At the r²SCAN level, FeRb2F5 [P4/mmm] shows a unit cell volume (Z = 1) of 151.2 Å³ and a volume per atom of 18.90 Å³. At the PBEsol level, AlCoLa2O6 [R-3] shows a unit cell volume (hexagonal axes, 30 atoms) of 322.0 Å³. At the PBEsol level, NbTaO5 [Pmc21] shows a unit cell volume (Z = 2) of 171.9 Å³. According to PBEsol, CrMnPt4Al2 [P4/mmm] (remark: not the ground state) has a unit cell volume of 113.4 Å³ and a number of atoms in the cell of 8. At the SevenNet-0 (machine-learned potential) level, W5Ta2 [C2/m] shows a unit cell volume (Z = 2) of 233.8 Å³. According to PBE, MnHI [P63/mmc] has a unit cell volume of 155.3 Å³, a number of atoms in the cell of 6 and a volume per atom of 25.89 Å³. According to MACE-MPA-0 (machine-learned potential), LaBiSc2O6 [R32] has a unit cell volume (hexagonal axes, 30 atoms) of 407.3 Å³. At the AM05 level, OsV6Ge [Pm-3] shows a unit cell volume (Z = 1) of 105.0 Å³. At the PBE level, Sn2NiAu [R3] shows a unit cell volume (hexagonal axes, 36 atoms) of 737.7 Å³. According to PBEsol, LaYSbBi [R3m] has a unit cell volume (hexagonal axes, Z = 3) of 382.3 Å³. At the PBEsol level, SnHf2SiO8 [Cmm2] shows a unit cell volume of 267.7 Å³, a number of formula units Z of 2 and a volume per atom of 11.16 Å³. At the r²SCAN level, AgGe23O47 [Pm] shows a unit cell volume (Z = 1) of 678.8 Å³ and a volume per atom of 9.560 Å³.